First-principles data

r2SCAN gives HgTiNa (space group P2₁/m) a volume of the unit cell of 805.3 Å³ and a number of formula units Z of 12.
r2SCAN predicts that Sn₂Ni₂Tb (space group P4/nmm) has a volume of the unit cell of 191.1 Å³ and a number of atoms in the cell of 10.
PBEsol gives ScLiS₂ (space group R3̄m) a conventional cell volume (hexagonal axes) of 207.3 Å³ and a number of formula units Z of 3.
r2SCAN predicts that Ir₃RhSr₂As₄ (space group P4̄m2) has a unit-cell volume (Z = 1) of 188.1 Å³ and a volume per atom of 18.81 Å³.
PBE predicts that AuBe5-type Ni₅Zr has a unit-cell volume (Z = 4) of 301.3 Å³.
r2SCAN predicts that ScAgSe₂ (space group P4̄2₁m) has a unit cell volume (8 atoms) of 175.4 Å³.
r2SCAN gives BiGdSe₃ (space group R3m) a unit cell volume (hexagonal axes, 15 atoms) of 450.8 Å³.
r2SCAN predicts that ordered Cu₃VS₂Te₁.₅Se₀.₅ (space group Cm) has a volume of the conventional unit cell of 703.2 Å³, a number of atoms in the cell of 32 and a volume per atom of 21.97 Å³.
rigid-ion Morse (force field) gives CaGeO3 perovskite (space group Pnma) a unit cell volume (20 atoms) of 209.4 Å³ and a volume per atom of 10.47 Å³.
HISS predicts that CrZnSi₄O₁₀ (space group P4/ncc) has a volume of the unit cell (64 atoms) of 766.4 Å³.
r2SCAN predicts that Ru₄Zr₃Y (space group R3̄m) has a unit cell volume (hexagonal axes, Z = 3) of 428.6 Å³.
PBEsol predicts that hexagonal gadolinium oxide (space group P3̄m1) has a cell volume of 69.37 Å³, a number of formula units Z of 1 and a volume per atom of 13.87 Å³.
mBEEF gives fluorite calcium fluoride a volume of the conventional unit cell (12 atoms) of 168.1 Å³ and a volume per atom of 14.01 Å³.
vdW-DF-cx gives thenardite-type silver sulfate a cell volume (56 atoms) of 760.5 Å³.
GFN1-xTB (tight binding) gives Ge5Si3 (space group P-4m2) a unit-cell volume of 186.8 Å³, a number of formula units Z of 1 and a volume per atom of 23.35 Å³.
SevenNet-0 (machine-learned potential) predicts that scheelite-type CaMoO4 (space group I41/a) has a conventional cell volume of 325.3 Å³ and a number of formula units Z of 4.
r2SCAN gives SnSi₇ (space group Cm) a unit cell volume of 347.2 Å³ and a number of formula units Z of 2.
PBEsol gives SnGeC₈ (space group Cm) a conventional cell volume of 168.0 Å³ and a number of formula units Z of 2.
PET-OMAD-S (machine-learned potential) gives In₃Al₅P₃As₂Sb₃ (space group Pm) a unit cell volume of 413.7 Å³ and a number of formula units Z of 1.
PBEsol gives Ag₂PdBa (space group R3̄m) a unit cell volume (hexagonal axes) of 301.9 Å³, a number of formula units Z of 3 and a volume per atom of 25.16 Å³.
r2SCAN gives TaTiSiGe (space group Pmm2) a unit-cell volume (8 atoms) of 126.7 Å³.
HSE06 gives GaIn₆Sr₂ (space group P3̄m1) a cell volume of 248.7 Å³ and a number of atoms in the cell of 9.
r2SCAN predicts that Cu3Ge4TcO12 (space group R-3) has a volume of the unit cell (hexagonal axes, 60 atoms) of 582.0 Å³.
r2SCAN+rVV10 gives Mg₂BaSb₂ (space group I4/mmm) a cell volume (10 atoms) of 304.7 Å³.
PBEsol gives Al₄Ga₂N₃P₃ (space group P3m1) a cell volume of 180.9 Å³ and a number of atoms in the cell of 12.
MS-B86bl gives Mo₃Ru₅ (space group P4/mmm) a volume of the unit cell of 117.6 Å³ and a number of atoms in the cell of 8.
PBEsol predicts that Zr₃Nb₃GeSi₂ (space group P6̄2m) has a volume of the conventional unit cell of 161.0 Å³, a number of formula units Z of 1 and a volume per atom of 17.89 Å³.
GFN1-xTB (tight binding) predicts that Ge₅Si₂C (space group Cmm2) has a conventional cell volume (16 atoms) of 327.1 Å³.
PBE gives perovskite-type Rh₃GdB a volume of the conventional unit cell of 74.95 Å³, a number of atoms in the cell of 5 and a volume per atom of 14.99 Å³.
MACE-MPA-0 (machine-learned potential) predicts that TiGe (space group P2₁3) has a unit cell volume (Z = 4) of 128.1 Å³.
r2SCAN predicts that Al₃CuLa₂ (space group Cm) has a unit cell volume (Z = 2) of 272.2 Å³.
r2SCAN predicts that MgTi2TaO6 (space group R3) has a volume of the conventional unit cell (hexagonal axes) of 319.1 Å³ and a number of formula units Z of 3.